MgAu5Ga [P4/mmm], (100) surface, ending in half a plane of MgAu2 over Au3Ga / r2SCAN / average surface stress (f_xx + f_yy)/2 (positive in tension): 0.8 N/m